Simulation summary

* CuMgO2 (Cmme), 600 K: r2SCAN cubic anharmonic force as a percentage of the harmonic force at classical thermal displacements 24, 100 × τ<sub>4ph</sub>⁻¹/τ<sub>total</sub>⁻¹ for heat-carrying modes 16, 100 × κ<sub>C</sub>/(κ<sub>P</sub> + κ<sub>C</sub>) 7
* InMoO4 (C2/c), at 300 K: r²SCAN+U cubic anharmonic force as a percentage of the harmonic force at classical thermal displacements 14, 100 × τ<sub>4ph</sub>⁻¹/τ<sub>total</sub>⁻¹ for heat-carrying modes 11, 100 × κ<sub>C</sub>/(κ<sub>P</sub> + κ<sub>C</sub>) 9